{"formula": "Ba2NdNbO6", "sg": "C2/m", "xc": "r2SCAN meta-GGA", "mean Bader basin volume V_Bader of Ba [Å^3]": 23.5, "mean Bader basin volume V_Bader of Nd [Å^3]": 16.0, "mean Bader basin volume V_Bader of Nb [Å^3]": 8.9, "mean Bader basin volume V_Bader of O [Å^3]": 14.5}
{"formula": "(010)-oriented orthorhombic Ag₄AlAu surface", "sg": "Cmmm, #65", "case": "12.5 Å film", "xc": "MS0", "density of states N(E) averaged over approximately E_F ± 0.2 eV [states/eV per atom]": 0.301}
{"formula": "Ba3In4O9", "sg": "R32", "xc": "r2SCAN meta-GGA", "bandgap pressure coefficient α_P [meV/GPa]": 48.0, "calculated bandgap volume deformation potential α_V [eV]": -5.79, "calculated logarithmic volume derivative of the minimum direct bandgap [eV]": -5.72, "bulk modulus −V(∂P/∂V) [GPa]": 121}
{"formula": "orthorhombic AlAu₃Zn", "sg": "Cmcm, #63", "xc": "r2SCAN meta-GGA", "NN Au–Al separation [angstrom]": 2.67, "NN Au–Zn separation [angstrom]": 2.67}
{"formula": "tetragonal AcAu₂In₂", "sg": "I4/mmm, #139", "xc": "r2SCAN meta-GGA", "electronic density of states N(E_F) with SO coupling [per eV per atom]": 0.46}
{"formula": "trigonal CoFe₂Ti₃", "sg": "P3̄m1, #164", "xc": "r2SCAN with spin–orbit coupling", "orbital moment of Co for c-axis magnetisation [Bohr magnetons]": 0.041, "m_orb(Co) for M ∥ a [Bohr magnetons]": 0.041}
{"formula": "monoclinic Cl₆CsNbTl", "sg": "C2/c, #15", "xc": "r2SCAN+rVV10", "NN Nb–Cl separation [angstrom]": 2.40, "NN Tl–Cl separation [angstrom]": 3.01, "NN Cs–Cl separation [angstrom]": 3.34}
{"formula": "inverse perovskite Ba₃OPb", "sg": "Pm3̄m, #221", "xc": "r2SCAN meta-GGA", "E_f [eV/atom]": -1.61}
{"formula": "Ag2TlAsS4", "sg": "I222", "xc": "r2SCAN meta-GGA", "hole eff. mass (directional harmonic avg.) [m_e]": 0.464}
{"formula": "orthorhombic La₃Sn₅", "sg": "Cmcm, #63", "xc": "r2SCAN meta-GGA", "450 nm reflectance [%]": 52, "550 nm reflectance [%]": 55, "633 nm reflectance [%]": 56, "650 nm reflectance [%]": 55}
{"formula": "GdNiGeSi", "sg": "Cmcm", "xc": "r2SCAN meta-GGA", "5d-projected local density of states at the Fermi level per eV per gadolinium atom": 0.43, "4f-projected local density of states at the Fermi level per eV per gadolinium atom": 0.043, "3d-projected local density of states at the Fermi level per eV per nickel atom": 0.31, "4s-projected local density of states at the Fermi level per eV per germanium atom": 0.034, "4p-projected local density of states at the Fermi level per eV per germanium atom": 0.21, "3p-projected local density of states at the Fermi level per eV per silicon atom": 0.19}
{"formula": "monoclinic CoFe₂Mn₃", "sg": "Pm, #6", "xc": "PBEsol+DMFT", "maximum long-time d-shell magnetic moment in the paramagnetic phase [Bohr magnetons]": 1.616, "largest instantaneous d-shell magnetic moment [Bohr magnetons]": 2.515}